Computed values

With PBEsol, we obtain for tetragonal AgCuZnAl (space group P4mm, #99) a lowest optical phonon frequency at Γ (imaginary shown as negative) of 103.4 cm-1. With r2SCAN, we obtain for CsBeAsO4 (space group Pna21) an elastic stiffness constant C11 of 95.5 GPa, an elastic stiffness constant C12 of 52.9 GPa, an elastic stiffness constant C13 of 44.8 GPa, an elastic stiffness constant C22 of 85.3 GPa, an elastic stiffness constant C23 of 19.8 GPa and an elastic stiffness constant C33 of 99.0 GPa. Measurements on CuS (P63/mmc) find a = 3.8 Å. Calculations on covellite copper(II) sulphide (space group P63/mmc, #194) with HSE06+D3 yield a lattice constant a of 3.750 Å and a c lattice constant of 16.117 Å. With r2SCAN+rVV10, we obtain for Li2OsCl6 (space group R-3) (remark: doubtful: it includes the strain energy of another functional's geometry) a formation energy per atom of -1.30 eV/atom. With r2SCAN, we obtain for Al10Si2O19 (space group Pm) (remark: signs depend on the cell's orientation) a piezoelectric strain coefficient d31 of -1.4 pC/N, a piezoelectric strain coefficient d32 of -1.4 pC/N, a piezoelectric strain coefficient d33 of 4.6 pC/N and a piezoelectric strain coefficient d35 of -4.6 pC/N. With r2SCAN, we obtain for Zr3RuGa3 (space group C2/m) a volume per atom of 18.4 Å3/atom. Calculations on the (10-12) surface plane of trigonal BiFeIrO6 (space group P-31c, #163) (O termination above O, O and O) with r2SCAN yield an average surface stress (fxx + fyy)/2 (positive in tension) of 0.6 N/m. Calculations on tetragonal YGaO2Se (space group P4mm, #99) with DD-r2SCANH yield a calculated minimum vertical band gap of 2.933 eV. With r2SCAN+rVV10, we obtain for monoclinic CsK3Ag2As2 (space group Pm, #6) an electron mass parallel to the b-axis of 0.22 m0, an effective mass of electrons at an angle of 18° to the crystallographic a axis of 0.50 m0 and an effective electron mass at 18° to the ab-plane normal of 0.53 m0. Calculations on Rb4NpPu3Te8 (space group R-3m) with r2SCAN+rVV10 yield a Nv at 300 K of 2.3e+19 per cm³, an E(VB) − E(VB−1) in the spin channel of the valence-band maximum of 0.04 eV and an E_VBM − E_VBM(opposite spin) of 0.69 eV. Calculations on hexagonal Na3Y3(BO3)4 (space group P63mc, #186) with r2SCAN yield a static dielectric constant κ of 8.4. Calculations on non-crystalline Fe–Al–B (68 at.% Fe, 5 at.% Al and 27 at.% B) with r2SCAN (remark: a learned potential made the glass) yield a volumetric mass density of 6.90 g/cm3.